Calculated properties

With r²SCAN, harmonic, we obtain for CaCu5-type ThNi5 an edge wavenumber ratio ν_high/ν_low for the first gap in the r2SCAN lattice vibration spectrum (1 in the absence of a gap) of 1, a phonon zero-point energy computed with the r2SCAN functional of 32.1 meV atom⁻¹ and a lattice vibrational entropy (r2SCAN, T = 298 K) of 197.4 J/(mol K). With r²SCAN, harmonic, we obtain for MgRhIn in P42/mmc (at: M) an edge wavenumber ratio ν_high/ν_low for the first gap in the r2SCAN lattice vibration spectrum (1 in the absence of a gap) of 1.19, a phonon zero-point energy computed with the r2SCAN functional of 30.8 meV atom⁻¹, a lattice vibrational entropy (r2SCAN, T = 298 K) of 102.6 J/(mol K) and a DFT-r2SCAN lowest phonon wavenumber at q = M (negative for an imaginary mode) of 24 cm-1. Calculations on Ba2SrTi2O7 in Fmm2 with r²SCAN, harmonic yield an edge wavenumber ratio ν_high/ν_low for the first gap in the r2SCAN lattice vibration spectrum (1 in the absence of a gap) of 1.02, a phonon zero-point energy computed with the r2SCAN functional of 55.2 meV atom⁻¹ and a lattice vibrational entropy (r2SCAN, T = 298 K) of 280 J/(mol K). Calculations on FeBe2 in Fd-3m with r²SCAN, harmonic yield an edge wavenumber ratio ν_high/ν_low for the first gap in the r2SCAN lattice vibration spectrum (1 in the absence of a gap) of 1.31, a phonon zero-point energy computed with the r2SCAN functional of 82.4 meV atom⁻¹ and a lattice vibrational entropy (r2SCAN, T = 298 K) of 40.2 J/(mol K). With r²SCAN, harmonic, we obtain for FeCoB2 in Pmc2_1 an edge wavenumber ratio ν_high/ν_low for the first gap in the r2SCAN lattice vibration spectrum (1 in the absence of a gap) of 1.37, a phonon zero-point energy computed with the r2SCAN functional of 76.6 meV atom⁻¹, a lattice vibrational entropy (r2SCAN, T = 298 K) of 60.8 J/(mol K) and a harmonic ρc_v(298 K) from r2SCAN of 3.8 MJ/(m³·K). With r²SCAN, harmonic, we obtain for Mg3TaON3 in R3m an edge wavenumber ratio ν_high/ν_low for the first gap in the r2SCAN lattice vibration spectrum (1 in the absence of a gap) of 1.15, a phonon zero-point energy computed with the r2SCAN functional of 74.9 meV atom⁻¹ and a lattice vibrational entropy (r2SCAN, T = 298 K) of 121.6 J/(mol K). With r²SCAN+rVV10, harmonic, we obtain for CdI2-type SiS2 an edge wavenumber ratio ν_high/ν_low for the first gap in the r2SCAN lattice vibration spectrum (1 in the absence of a gap) of 1, a phonon zero-point energy computed with the r2SCAN functional of 56.5 meV atom⁻¹ and a lattice vibrational entropy (r2SCAN, T = 298 K) of 59.7 J/(mol K). In the lab, SiS2 (Ibam) shows a standard entropy of 80.3 J/(mol K) (298 K). With r²SCAN+rVV10, harmonic, we obtain for NiAs-type MgTe in P6_3/mmc (element: Te) an edge wavenumber ratio ν_high/ν_low for the first gap in the r2SCAN lattice vibration spectrum (1 in the absence of a gap) of 1.14, a phonon zero-point energy computed with the r2SCAN functional of 26.1 meV atom⁻¹, a lattice vibrational entropy (r2SCAN, T = 298 K) of 75.8 J/(mol K), a Te phonon band center from r2SCAN of 98 cm-1, a r²SCAN average force constant of tellurium of 82 N/m and a 1D u_rms(Te) at 0 K (r2SCAN) of 0.0395 Å. Measurements on MgTe (phase not stated) find a standard entropy of 74.5 J/(mol K) (298 K). With r²SCAN, harmonic, we obtain for MgTi4N5 in Immm (element: N) an edge wavenumber ratio ν_high/ν_low for the first gap in the r2SCAN lattice vibration spectrum (1 in the absence of a gap) of 1.04, a phonon zero-point energy computed with the r2SCAN functional of 75.2 meV atom⁻¹, a lattice vibrational entropy (r2SCAN, T = 298 K) of 145 J/(mol K), a N phonon band center from r2SCAN of 530 cm-1, a r²SCAN average force constant of nitrogen of 237 N/m and a 1D u_rms(N) at 0 K (r2SCAN) of 0.0489 Å. Calculations on AgHgVO4 in C2/c with r²SCAN, harmonic yield an edge wavenumber ratio ν_high/ν_low for the first gap in the r2SCAN lattice vibration spectrum (1 in the absence of a gap) of 1.09, a phonon zero-point energy computed with the r2SCAN functional of 57.6 meV atom⁻¹ and a lattice vibrational entropy (r2SCAN, T = 298 K) of 205.8 J/(mol K). With r²SCAN, harmonic, we obtain for Hf2TaSi2 in P4/mbm (element: Hf) an edge wavenumber ratio ν_high/ν_low for the first gap in the r2SCAN lattice vibration spectrum (1 in the absence of a gap) of 1.94, a phonon zero-point energy computed with the r2SCAN functional of 41.4 meV atom⁻¹, a lattice vibrational entropy (r2SCAN, T = 298 K) of 141.5 J/(mol K), a Hf phonon band center from r2SCAN of 135 cm-1, a r²SCAN average force constant of hafnium of 214 N/m and a 1D u_rms(Hf) at 0 K (r2SCAN) of 0.0278 Å. Calculations on Mn4B4H in Pmm2 with r²SCAN, harmonic yield an edge wavenumber ratio ν_high/ν_low for the first gap in the r2SCAN lattice vibration spectrum (1 in the absence of a gap) of 1.32, a phonon zero-point energy computed with the r2SCAN functional of 92.9 meV atom⁻¹, a lattice vibrational entropy (r2SCAN, T = 298 K) of 118.8 J/(mol K) and a harmonic ρc_v(298 K) from r2SCAN of 3.45 MJ/(m³·K). With r²SCAN+rVV10, harmonic, we obtain for SrBC2 in P21/c an edge wavenumber ratio ν_high/ν_low for the first gap in the r2SCAN lattice vibration spectrum (1 in the absence of a gap) of 1.04, a phonon zero-point energy computed with the r2SCAN functional of 96.7 meV atom⁻¹ and a lattice vibrational entropy (r2SCAN, T = 298 K) of 72.4 J/(mol K). With r²SCAN, harmonic, we obtain for Hf2GaC in P6_3/mmc (element: Ga) an edge wavenumber ratio ν_high/ν_low for the first gap in the r2SCAN lattice vibration spectrum (1 in the absence of a gap) of 1.08, a phonon zero-point energy computed with the r2SCAN functional of 46.7 meV atom⁻¹, a lattice vibrational entropy (r2SCAN, T = 298 K) of 117.6 J/(mol K), a Ga phonon band center from r2SCAN of 127 cm-1, a r²SCAN average force constant of gallium of 80 N/m and a 1D u_rms(Ga) at 0 K (r2SCAN) of 0.048 Å. With r²SCAN+rVV10, harmonic, we obtain for Tb5GeTe4 in C2/m (element: Te) an edge wavenumber ratio ν_high/ν_low for the first gap in the r2SCAN lattice vibration spectrum (1 in the absence of a gap) of 1.16, a phonon zero-point energy computed with the r2SCAN functional of 20.6 meV atom⁻¹, a lattice vibrational entropy (r2SCAN, T = 298 K) of 432 J/(mol K), a Te phonon band center from r2SCAN of 116 cm-1, a r²SCAN average force constant of tellurium of 110 N/m and a 1D u_rms(Te) at 0 K (r2SCAN) of 0.0367 Å. With r²SCAN+rVV10, harmonic, we obtain for Li2ZnS2 in P3m1 an edge wavenumber ratio ν_high/ν_low for the first gap in the r2SCAN lattice vibration spectrum (1 in the absence of a gap) of 1.16, a phonon zero-point energy computed with the r2SCAN functional of 46.7 meV atom⁻¹ and a lattice vibrational entropy (r2SCAN, T = 298 K) of 125.5 J/(mol K). Calculations on Y2PtSi2 in C2/m with r²SCAN, harmonic yield an edge wavenumber ratio ν_high/ν_low for the first gap in the r2SCAN lattice vibration spectrum (1 in the absence of a gap) of 1.07, a phonon zero-point energy computed with the r2SCAN functional of 33.9 meV atom⁻¹ and a lattice vibrational entropy (r2SCAN, T = 298 K) of 161.5 J/(mol K). With r²SCAN+rVV10, harmonic, we obtain for Heusler Ru2TiSn in Fm-3m an edge wavenumber ratio ν_high/ν_low for the first gap in the r2SCAN lattice vibration spectrum (1 in the absence of a gap) of 1, a phonon zero-point energy computed with the r2SCAN functional of 36.9 meV atom⁻¹ and a lattice vibrational entropy (r2SCAN, T = 298 K) of 112.8 J/(mol K). With r²SCAN, harmonic, we obtain for ZnAlON in P3m1 an edge wavenumber ratio ν_high/ν_low for the first gap in the r2SCAN lattice vibration spectrum (1 in the absence of a gap) of 1.04, a phonon zero-point energy computed with the r2SCAN functional of 79.6 meV atom⁻¹ and a lattice vibrational entropy (r2SCAN, T = 298 K) of 62.4 J/(mol K). With r²SCAN+rVV10, harmonic, we obtain for Ni7SbAs2 in P63cm (element: Sb) an edge wavenumber ratio ν_high/ν_low for the first gap in the r2SCAN lattice vibration spectrum (1 in the absence of a gap) of 1.03, a phonon zero-point energy computed with the r2SCAN functional of 31.5 meV atom⁻¹, a lattice vibrational entropy (r2SCAN, T = 298 K) of 339 J/(mol K), a Sb phonon band center from r2SCAN of 156 cm-1, a r²SCAN average force constant of antimony of 227 N/m and a 1D u_rms(Sb) at 0 K (r2SCAN) of 0.0363 Å. With r²SCAN, harmonic, we obtain for Ti4Ag9C3 in R-3m an edge wavenumber ratio ν_high/ν_low for the first gap in the r2SCAN lattice vibration spectrum (1 in the absence of a gap) of 1.05, a phonon zero-point energy computed with the r2SCAN functional of 45.4 meV atom⁻¹ and a lattice vibrational entropy (r2SCAN, T = 298 K) of 510 J/(mol K). With r²SCAN, harmonic, we obtain for FePd2Au in P4/mmm an edge wavenumber ratio ν_high/ν_low for the first gap in the r2SCAN lattice vibration spectrum (1 in the absence of a gap) of 1, a phonon zero-point energy computed with the r2SCAN functional of 25.5 meV atom⁻¹ and a lattice vibrational entropy (r2SCAN, T = 298 K) of 151.6 J/(mol K). With r²SCAN, harmonic, we obtain for Sc5Ti3N8 in R-3m an edge wavenumber ratio ν_high/ν_low for the first gap in the r2SCAN lattice vibration spectrum (1 in the absence of a gap) of 1, a phonon zero-point energy computed with the r2SCAN functional of 73.0 meV atom⁻¹ and a lattice vibrational entropy (r2SCAN, T = 298 K) of 234 J/(mol K). With r²SCAN, harmonic, we obtain for BiInS2 in R-3m an edge wavenumber ratio ν_high/ν_low for the first gap in the r2SCAN lattice vibration spectrum (1 in the absence of a gap) of 1, a phonon zero-point energy computed with the r2SCAN functional of 20.5 meV atom⁻¹ and a lattice vibrational entropy (r2SCAN, T = 298 K) of 181.6 J/(mol K). With r²SCAN, harmonic, we obtain for wurtzite CdS in P63mc an edge wavenumber ratio ν_high/ν_low for the first gap in the r2SCAN lattice vibration spectrum (1 in the absence of a gap) of 1.58, a phonon zero-point energy computed with the r2SCAN functional of 32.1 meV atom⁻¹ and a lattice vibrational entropy (r2SCAN, T = 298 K) of 72.8 J/(mol K). In the lab, it shows a standard entropy of 74 J/(mol K) (298 K). With r²SCAN, harmonic, we obtain for GdNi4B in P6/mmm an edge wavenumber ratio ν_high/ν_low for the first gap in the r2SCAN lattice vibration spectrum (1 in the absence of a gap) of 1.47, a phonon zero-point energy computed with the r2SCAN functional of 43.9 meV atom⁻¹ and a lattice vibrational entropy (r2SCAN, T = 298 K) of 167.4 J/(mol K). With r²SCAN, harmonic, we obtain for LiCaAl3N4 in I4_1/a (element: Ca) an edge wavenumber ratio ν_high/ν_low for the first gap in the r2SCAN lattice vibration spectrum (1 in the absence of a gap) of 1, a phonon zero-point energy computed with the r2SCAN functional of 85.7 meV atom⁻¹, a lattice vibrational entropy (r2SCAN, T = 298 K) of 121.5 J/(mol K), a Ca phonon band center from r2SCAN of 181 cm-1, a r²SCAN average force constant of calcium of 98 N/m and a 1D u_rms(Ca) at 0 K (r2SCAN) of 0.0548 Å. With r²SCAN+rVV10, harmonic, we obtain for Ag2ZnI4 in Fd-3m (element: Ag) an edge wavenumber ratio ν_high/ν_low for the first gap in the r2SCAN lattice vibration spectrum (1 in the absence of a gap) of 1.18, a phonon zero-point energy computed with the r2SCAN functional of 14.7 meV atom⁻¹, a lattice vibrational entropy (r2SCAN, T = 298 K) of 373.8 J/(mol K), an Ag phonon band center from r2SCAN of 55 cm-1, a r²SCAN average force constant of silver of 25 N/m and a 1D u_rms(Ag) at 0 K (r2SCAN) of 0.062 Å. Calculations on pyrochlore Ca2Ta2O7 (element: Ca) with r²SCAN, harmonic yield an edge wavenumber ratio ν_high/ν_low for the first gap in the r2SCAN lattice vibration spectrum (1 in the absence of a gap) of 1.09, a phonon zero-point energy computed with the r2SCAN functional of 63.3 meV atom⁻¹, a lattice vibrational entropy (r2SCAN, T = 298 K) of 232 J/(mol K), a Ca phonon band center from r2SCAN of 181 cm-1, a r²SCAN average force constant of calcium of 101 N/m and a 1D u_rms(Ca) at 0 K (r2SCAN) of 0.0535 Å. Calculations on KNa2P9 in P1 (element: P) with r²SCAN, harmonic yield an edge wavenumber ratio ν_high/ν_low for the first gap in the r2SCAN lattice vibration spectrum (1 in the absence of a gap) of 1.06, a phonon zero-point energy computed with the r2SCAN functional of 43.8 meV atom⁻¹, a lattice vibrational entropy (r2SCAN, T = 298 K) of 368 J/(mol K), a P phonon band center from r2SCAN of 277 cm-1 and a r²SCAN average force constant of phosphorus of 179 N/m. With r²SCAN, harmonic, we obtain for PrNi2Si2 in I4/mmm (element: Ni) an edge wavenumber ratio ν_high/ν_low for the first gap in the r2SCAN lattice vibration spectrum (1 in the absence of a gap) of 1.48, a phonon zero-point energy computed with the r2SCAN functional of 39.0 meV atom⁻¹, a lattice vibrational entropy (r2SCAN, T = 298 K) of 144.0 J/(mol K), a Ni phonon band center from r2SCAN of 167 cm-1, a r²SCAN average force constant of nickel of 113 N/m and a 1D u_rms(Ni) at 0 K (r2SCAN) of 0.0447 Å. Calculations on Hg2CdS3 in Cc with r²SCAN+rVV10, harmonic yield an edge wavenumber ratio ν_high/ν_low for the first gap in the r2SCAN lattice vibration spectrum (1 in the absence of a gap) of 1.57, a phonon zero-point energy computed with the r2SCAN functional of 29.1 meV atom⁻¹ and a lattice vibrational entropy (r2SCAN, T = 298 K) of 254.4 J/(mol K).